{"compound": "In4I3Br", "space_group": "P2/c", "method": "r2SCAN+rVV10", "number of electrons in occupied 5s states per In atom": 1.8, "barycentre of the filled part of the In 5s band referenced to the valence band edge Ev [eV]": -3.46, "number of electrons in occupied 5p states per In atom": 1.1, "number of electrons in occupied 5p states per I atom": 5.2, "barycentre of the filled part of the I 5p band referenced to the valence band edge Ev [eV]": -2.69, "number of electrons in occupied 4p states per Br atom": 5.3}
{"compound": "cubic TmAu (110)/post-perovskite CaPtO3 (110) interface", "method": "r2SCAN+rVV10", "remark": "this method failed a lab check: work of separation", "ideal work of separation (W_sep) [J/m2]": 4.95}
{"compound": "monoclinic TaScO4", "space_group": "P2_1", "system": "shear strain of +3% between the [100] and [010] directions", "method": "rev-vdW-DF2", "effective mass of electrons [m_0]": 2.08}
{"compound": "orthorhombic YI2F", "space_group": "Immm", "method": "HSE06", "calculated Eg [eV]": 3.33}
{"compound": "monoclinic C20O2I2F8", "space_group": "P2_1/c", "method": "r2SCAN+rVV10", "number of electrons in occupied 2p states per F atom": 5.1, "barycentre of the filled part of the F 2p band referenced to the valence band edge Ev [eV]": -6.54}
{"compound": "monoclinic ZnCdK4Ge2", "space_group": "C2/m", "method": "r2SCAN", "splitting of the top two valence bands [eV]": 0.66}
{"compound": "trigonal ZnCu2O4", "space_group": "P3m1", "method": "r2SCAN", "spontaneous magnetization [T]": 0.22, "spin polarization ratio at the Fermi level [%]": 16}
{"compound": "MgP2N4", "space_group": "I-42d", "method": "r2SCAN", "calculated Eg [eV]": 3.59}
{"compound": "monoclinic AlPt2Mg2", "space_group": "C2/c", "method": "r2SCAN", "ε2 at 3 eV excluding the intraband (Drude) term": 9.8, "ε2 at 5 eV excluding the intraband (Drude) term": 5.5}
{"compound": "C14H10N2O", "space_group": "P21", "method": "r2SCAN+rVV10", "electron effective mass for density of states calculations [m_0]": 6.3, "Nc at 300 K [per cm³]": 4e+20, "gap to the next-higher conduction band [eV]": 0.00, "hole effective mass [m_0]": 3.9, "density of states effective mass of holes [m_0]": 6.1, "valence-band effective DOS at 300 K [per cm³]": 3.8e+20}
{"compound": "rhombohedral SnBi6Te10", "space_group": "R-3m", "method": "r2SCAN+rVV10", "splitting of the top two valence bands [eV]": 0.04}
{"compound": "orthorhombic SnY2Si", "space_group": "Amm2", "method": "r2SCAN", "V/N [Å³ per atom]": 24.7}
{"compound": "tetragonal GaAlCo2Fe2Ti2", "space_group": "P-4m2", "method": "HSEsol", "calculated lowest direct bandgap [eV]": 1.139}
{"compound": "rhombohedral TaAgO3", "space_group": "R-3c", "method": "HSE06", "optical permittivity ε_opt": 5.33, "index of refraction": 2.31, "double refraction": 0.003, "reflectance R (hν < Eg)": 0.156, "electronic polarizability αe [Å³ per formula unit]": 8.54}
{"compound": "cubic Ti4MnSe8", "space_group": "F-43m", "method": "r2SCAN", "V/N [Å³ per atom]": 22.7}
{"compound": "Si", "space_group": "C2/m", "method": "r2SCAN shifted to the HSE06 gap", "calculated absorption threshold measured from the band-gap energy [eV]": 1.41, "direct absorption onset at α = 10 μm⁻¹ [eV]": 2.94, "direct-transition absorption coefficient α(589 nm) [per μm]": 0.78, "photovoltaic efficiency limit of a 0.5 μm film from direct optical transitions [%]": 8.7}
{"compound": "triclinic C14H12Br2O2", "space_group": "P-1", "method": "r2SCAN+rVV10", "me* at 11° from a [m_0]": 11, "effective electron mass at 15° to the b* axis [m_0]": 18, "me* (20° from [1−1−1]) [m_0]": 32}
{"compound": "Au4In3Sb3", "space_group": "P3m1", "method": "HSE06", "calculated electronic band gap Eg with SOC included [eV]": 0.00}
{"compound": "trigonal Ni2RbTe3", "space_group": "P-3m1", "method": "r2SCAN+rVV10", "energy above the hull (EAH) [meV atom⁻¹]": 49, "cohesive energy Ec [eV atom⁻¹]": 3.46, "ρ_calc [g/cm³]": 5.66, "formation energy with SOC [eV atom⁻¹]": -0.427}
{"compound": "rhombohedral HgMgO2", "space_group": "R-3m", "method": "r2SCAN", "nearest-neighbour bond length d(Hg–O) [Å]": 1.98, "nearest-neighbour bond length d(Mg–O) [Å]": 2.12}
{"compound": "tetragonal SnPt8", "space_group": "I4/mmm", "method": "r2SCAN", "CIELAB lightness L*": 84, "a* coordinate in CIELAB color space": 1, "b* coordinate in CIELAB colour space": 4, "chroma (C*ab)": 4}
{"compound": "tetragonal TiZrN2", "space_group": "P4/mmm", "method": "r2SCAN", "G-modulus [GPa]": 172, "E-modulus [GPa]": 427}
{"compound": "monoclinic Cs2SiSe4", "space_group": "C2/m", "method": "r2SCAN+rVV10", "elastic constant C44 [GPa]": 4.9, "elastic constant C55 [GPa]": 10.1, "elastic constant C66 [GPa]": 6.0, "elastic constant C15 [GPa]": 3.9, "elastic constant C25 [GPa]": 1.1, "elastic constant C35 [GPa]": -1.8}
{"compound": "rhombohedral Rh3Mg3Ge", "space_group": "R-3m", "method": "r2SCAN", "average QTAIM charge of Mg [e]": 1.57, "average QTAIM charge of Rh [e]": -1.54, "average QTAIM charge of Ge [e]": -0.09}